DFT results

formula, symmetry, theory, remark, result
MgTiRhGa, F-43m, r2SCAN, signs depend on the cell's orientation, ionic contribution to the Pockels coefficient r41 -0.57 pm/V
BaMg2Ga2N4, No. 8, r2SCAN, signs depend on the cell's orientation, ionic contribution to the Pockels coefficient r31 -1.20 pm/V; ionic contribution to the Pockels coefficient r62 0.97 pm/V; ionic contribution to the Pockels coefficient r33 1.11 pm/V; ionic contribution to the Pockels coefficient r53 -0.92 pm/V; ionic contribution to the Pockels coefficient r11 -0.95 pm/V; ionic contribution to the Pockels coefficient r21 0.20 pm/V